Simulation summary

| crystal | space group | method | remark | result |
|---|---|---|---|---|
| Ge3InZn | Cm | HSE06 | - | unit cell volume (10 atoms) 210.9 Å³; volume per atom 21.09 Å³ |
| C2HfTa | P4/nmm | PET-OMat-S (machine-learned potential) | - | unit cell volume (Z = 2) 94.58 Å³ |
| TiAl8 | I4/mmm | MS2 | - | cell volume (Z = 2) 291.1 Å³ |
| Mg2PdSr | Cmcm | r2SCAN | - | cell volume (Z = 4) 406.6 Å³ |
| GeMg6O8 | Fm-3m | rigid-ion Morse (force field) | - | unit cell volume 608.9 Å³; number of atoms in the cell 60; volume per atom 10.15 Å³ |
| SbSc5Te5 | C2/m | r2SCAN | - | unit cell volume 603.9 Å³; number of atoms in the cell 22 |
| Bi2FeO6Ru | Cm | PBE | - | volume of the conventional unit cell (20 atoms) 271.0 Å³; volume per atom 13.55 Å³ |
| Bi4CuDy2Mg2Ni | R3m | HSE06+D3 | - | cell volume (hexagonal axes) 1401 Å³; number of formula units Z 6 |
| Cd15Nd4S21 | P31m | r2SCAN | - | unit cell volume 1059 Å³; number of formula units Z 1; volume per atom 26.47 Å³ |
| K3ZnH5 | I4/mcm | r2SCAN | - | unit cell volume (36 atoms) 619.6 Å³ |
| GePd5 | C2/m | r2SCAN | - | unit cell volume (12 atoms) 179.1 Å³ |
| CdZnS2 | P3m1 | PET-OMAD-S (machine-learned potential) | - | unit cell volume 87.61 Å³; number of formula units Z 1 |
| Br6O10Pb13 | C2/c | r2SCAN | - | unit cell volume 2891 Å³; number of atoms in the cell 116 |
| Ba3Cs2Sr3 | R3m | SevenNet-0 (machine-learned potential) | - | unit cell volume (hexagonal axes) 1537 Å³; number of formula units Z 3 |
| CuIn5Te8 | C2 | HSE06 | - | unit cell volume (Z = 2) 979.2 Å³ |
| BiMnRb | P4/nmm | BEEF-vdW | - | cell volume V (6 atoms) 212.1 Å³ |
| Fe2In3Ru | P4/mmm | r2SCAN | doubtful | unit-cell volume 99.14 Å³; number of formula units Z 1 |
| Ge2HfO8Zr | Cm | HSE06 | - | volume of the unit cell 292.2 Å³; number of formula units Z 2 |
| SrAgBiSe3 | P21/m | r2SCAN | - | cell volume 330.8 Å³; number of formula units Z 2 |
| PtS | P42/mmc | GFN1-xTB (tight binding) | doubtful: it relaxed to a cell whose proportions differ from the given one's by over 8% | unit-cell volume (Z = 2) 74.54 Å³; volume per atom 18.63 Å³ |
| CdMg3O8Zn4 | Pm | SevenNet-0 (machine-learned potential) | - | conventional cell volume 205.8 Å³; number of formula units Z 1 |
| CaCs7F23Te5 | P-1 | r2SCAN+rVV10 | - | unit cell volume 837.0 Å³; number of formula units Z 1; volume per atom 23.25 Å³ |
| Br2LiO4Sb3 | Amm2 | r2SCAN | - | unit cell volume (Z = 2) 353.0 Å³ |
| MgO | F-43m | rSCAN | - | cell volume V 94.85 Å³; number of atoms in the cell 8 |
| CsAlTi2O6 | C2/c | r2SCAN+rVV10 | - | cell volume 1105 Å³; number of formula units Z 8 |
| Co4MoNbNi2 | Cmmm | SevenNet-0 (machine-learned potential) | - | unit cell volume 192.7 Å³; number of formula units Z 2 |
| CuH4K | I4/mcm | r2SCAN | - | cell volume (24 atoms) 329.5 Å³ |
| Ga2Ir2MgZn | P-3m1 | BEEF-vdW | - | conventional cell volume 90.64 Å³; number of formula units Z 1 |
| Al2Ir2MnRuZr2 | P-4m2 | r2SCAN | doubtful | cell volume (8 atoms) 126.4 Å³; volume per atom 15.80 Å³ |
| Y4Os2Ni2SiGe7 | Cm | PET-OMat-S (machine-learned potential) | - | volume of the unit cell (32 atoms) 600.8 Å³ |
| SrPb3Sb2O | Imm2 | TM | - | unit cell volume 392.3 Å³; number of atoms in the cell 14; volume per atom 28.02 Å³ |
| NaF | P63/mmc | r2SCAN | - | unit-cell volume (4 atoms) 58.34 Å³ |